First-principles data

- Al7PSb6 in I-4m2: N12 cell volume V 760.6 Å³, number of formula units Z 2, volume per atom 27.16 Å³
- Fe2O3 in R-3c: MACE-MPA-0 (machine-learned potential) unit cell volume (hexagonal axes) 327.2 Å³, number of atoms in the cell 30
- Ta2Nb5Ni6 in R-3m: DFT (r2SCAN) unit cell volume (hexagonal axes) 556.9 Å³, number of atoms in the cell 39, volume per atom 14.28 Å³
- FeNi in Pm-3m: SevenNet-0 (machine-learned potential) volume of the conventional unit cell (2 atoms) 23.08 Å³, volume per atom 11.54 Å³